Calculated properties

When Ge on Si's site next to Ge on Si's site in alpha-quartz SiO2 (space group P3221) is calculated with DFT (r2SCAN) (remark: Ge_Si–Ge_Si(-2) has rearranged away from the named sites; some electrons of Ge_Si–Ge_Si(-2) may be the host's own; the host may rearrange around Ge_Si–Ge_Si(-2)), the pairing energy (energy released on pairing) for Ge_Si^{1-} + Ge_Si^{1-} → (Ge_Si–Ge_Si)^{2-} is 0.28 eV.